DFT results

At the r2SCAN level, KTlBa2F8 [P2/m] shows a distance to the convex hull of 57 meV per atom, a cohesive energy Ec of 4.43 eV/atom, a volumetric mass density of 5.14 g/cm^3 and a formation energy per atom including spin-orbit coupling of -3.249 eV/atom.